Simulation summary

DFT-PBEsol predicts that V₂RhPt (space group P4/mmm) has a volume of the conventional unit cell (4 atoms) of 53.94 Å³.